{"formula": "Zn4CdTe5", "sg": "#156", "xc": "r2SCAN+rVV10", "conventional cell volume [Å³]": 587.0, "number of formula units Z": 2, "volume per atom [Å³]": 29.35}
{"formula": "Hg4ZnS5", "sg": "R3m", "xc": "PET-MAD-S 1.6 (machine-learned potential)", "conventional cell volume (hexagonal axes) [Å³]": 742.1, "number of atoms in the cell": 30}